AgBiF4 in P4/mmm by PBEsol => isobaric heat capacity at 300 K 145.02 J/(mol K), absolute entropy at 298.15 K 200.22 J/(mol K), static refractive index n(0) averaged over directions 1.856
tetragonal B5N4As in I-4, #82 by PBEsol => isobaric heat capacity at 300 K 112.5 J/(mol K), absolute entropy at 298.15 K 60.56 J/(mol K), static refractive index n(0) averaged over directions 2.470, Δn (ne − no) -0.023
trigonal Sr3S2Se in P-3m1, #164 by PBEsol => isobaric heat capacity at 300 K 145.68 J/(mol K), absolute entropy at 298.15 K 217.68 J/(mol K), static refractive index n(0) averaged over directions 2.250, Δn (ne − no) -0.004
fcc Pd by LDA (remark: doubtful: the average over energy may be far from the value at the Fermi level itself, and can even change the other way) => isobaric heat capacity at 300 K 25.45 J/(mol K), absolute entropy at 298.15 K 35.02 J/(mol K) [observed: heat capacity = 25.98 J/(mol K) (298.15 K), standard entropy = 37.6 J/(mol K) (298 K)]